Computed values

We ran DFT-r2SCAN on the Gd-Ni-Al compound Gd3Ni6Al2 (Im-3m) and found that its energy above hull is 0.0 meV/atom, its cohesive energy is 4.77 eV/atom, its states at Fermi level is 0.38 per eV per atom, its unenhanced Sommerfeld coefficient is 9.7 mJ/(mol K²) and its density is 8.23 g/cm³. We ran PBEsol+DMFT on ScAsRu2O6 (C2/m) and found that its electronic heat capacity coefficient γ is 24.13 mJ/(mol K²). We ran PBEsol+DMFT on ordered NiS0.5Se0.5 (I-4m2) and found that its electronic heat capacity coefficient γ is 6.920 mJ/(mol K²). When the Sr-Mg-Pt-Ag compound SrMgPtAg (R3m) is calculated with DFT-r2SCAN, the energy above hull is 72 meV/atom, the cohesive energy is 3.58 eV/atom, the states at Fermi level is 0.32 per eV per atom, the unenhanced Sommerfeld coefficient is 3.04 mJ/(mol K²), the density is 7.14 g/cm³ and the formation energy with spin-orbit coupling is -0.542 eV/atom.